Simulation summary

formula  symmetry  system  theory  V_0 (RPBE) [A^3/atom]  RPBE formation energy [eV per atom]
tetragonal Ta11W3Pt2Se2  P4mm  compare: mixture  RPBE  19.56  -0.307